With DFT (r2SCAN), we obtain for Au$_{2}$Nb$_{3}$Ti$_{3}$ (R32, no. 155) a worst-axis ρ$_{0λ}$ of 27.2 ×10⁻¹⁶ Ω m².
With DFT (r2SCAN), we obtain for Li6Sr3Ta2O11 (Pmma) a mean net atomic charge of Li from Bader analysis of 0.89 e, a mean net atomic charge of Sr from Bader analysis of 1.59 e, a mean net atomic charge of Ta from Bader analysis of 2.92 e and a mean net atomic charge of O from Bader analysis of -1.45 e.
With DFT-PBEsol, we obtain for Nb$_{2}$MoTaTi$_{2}$C$_{6}$ (C2, no. 5) (ε$_{biax}$ = -0.5% in the (001) plane) a softest optical mode frequency at q = 0 (negative if unstable) of 111.2 1/cm.
With DFT (r2SCAN), we obtain for K2Se2O7 (C2/c) an average electron effective mass of 0.78 mₑ.
With r2SCAN+rVV10, we obtain for SnBaS$_{2}$ (P2$_{1}$/c, no. 14) a bulk modulus of 33 GPa.
Calculations on ThNF (R-3m) (at 600 K) with DFT (r2SCAN) yield a third-order anharmonic force in classically sampled thermal configurations as a percent of the harmonic force of 18, a percent of heat-carrying phonon scattering due to four-phonon processes of 8 and a tunnelling contribution as a percentage of thermal conductivity of 6.
With derived from AMSET without the carriers' screening of phonons (r2SCAN's bands fitted to HSE06's, with spin-orbit coupling), and from the phonons' Boltzmann equation (r2SCAN+rVV10), we obtain for CuLaBaTe$_{3}$ (Pnma, no. 62) a peak n-type ZT at 900 K with the lattice thermal conductivity scaled from 300 K of 0.614.
Calculations on Ni3Zn4 (P63/m) with DFT (r2SCAN) yield a theoretical density of 8.68 g/cm3, an energy above the lowest-energy combination of other phases of 66 meV atom⁻¹, a cohesive energy E$_{c}$ of 2.99 eV atom⁻¹ and a DOS at the Fermi level of 0.48 per eV per atom.
Calculations on Cd3Hg2ZnTe6 (P3m1) with Hartree-Fock yield a computed smallest valence-to-conduction band gap at the same k-point of 6.372 eV.
Calculations on gallium monoxide (GaO) (Imm2, no. 44) with DFT (r2SCAN) yield a bulk modulus of 76 GPa.
Calculations on In$_{4}$Rh$_{2}$Mn (P4/mmm, no. 123) with MACE-MPA-0 (machine-learned potential) yield a ΔH$_{f}$ of -0.24 eV atom⁻¹.
Calculations on MnAs$_{3}$ (Pnma, no. 62) with r2SCAN+SOC yield a magnetocrystalline anisotropy energy per unit volume of 0.48 MJ/m³, a μ₀H_a of 2.4 T, a magnetic hardness parameter of 1.54, a theoretical maximum energy product of 51 kJ/m³ and a spin magnetization of 0.51 T.
With WC, we obtain for LiLaSTe (P3m1) a softest optical mode frequency at q = 0 (negative if unstable) of 88.88 1/cm.
Calculations on Be$_{3}$Pb$_{3}$S$_{2}$Se$_{4}$ (Cm, no. 8) (uniaxial strain ∥ [010]: +0.75%) with GLLB-SC (remark: doubtful) yield an average electron effective mass of 1.12 mₑ.
With r2SCAN+rVV10, we obtain for SnY$_{2}$Sb (Cmcm, no. 63) a spectral position of the reflectivity minimum of 720 nm and a reflectance at the local minimum of the reflection spectrum of 39 %.
Calculations on Ir$_{2}$RuSi$_{2}$ (P$\bar{3}$m1, no. 164) with DFT (r2SCAN) yield an average volume per atom of 14.0 Å3/atom.